Calculations on Ni2SnSe3 in P-3m1 with r2SCAN yield a unit cell volume (12 atoms) of 231.4 Å³ and a volume per atom of 19.28 Å³.
With PBEsol, we obtain for NaPb in P4/mmm a unit-cell volume of 54.88 Å³ and a number of formula units Z of 1.
With PBEsol, we obtain for CsTlMg2Sb2 in P-3m1 a conventional cell volume (Z = 1) of 195.3 Å³.
With PET-OMat-S+D3(BJ) (machine-learned potential), we obtain for MgGeO3 in P21/m a volume of the unit cell of 121.3 Å³, a number of formula units Z of 2 and a volume per atom of 12.13 Å³.
Calculations on VNi in P4/mmm with PBEsol yield a cell volume (2 atoms) of 22.85 Å³.
With r2SCAN, we obtain for AlAsO3 in R-3 a volume of the conventional unit cell (hexagonal axes, Z = 6) of 391.8 Å³ and a volume per atom of 13.06 Å³.
Calculations on IrSi2 in C2/m with r2SCAN yield a volume of the unit cell (Z = 4) of 177.2 Å³ and a volume per atom of 14.77 Å³.
With r2SCAN, we obtain for MgZnTe2 in I-42d a conventional cell volume of 498.1 Å³ and a number of atoms in the cell of 16.
With BLYP, we obtain for Ag7PbP3S12 in P21/c (remark: it relaxed far from the starting structure) a conventional cell volume (92 atoms) of 2364 Å³.
With HSE06, we obtain for HgZnO2 in R-3m a unit cell volume (hexagonal axes, 12 atoms) of 163.9 Å³.
Calculations on Mg4Pt2Ga3 in C2/m with r²SCAN+D3(BJ)-ATM yield a volume of the conventional unit cell (Z = 2) of 315.3 Å³.
Calculations on LaReRh2Si2 in Cmmm with r2SCAN yield a conventional cell volume of 202.4 Å³ and a number of atoms in the cell of 12.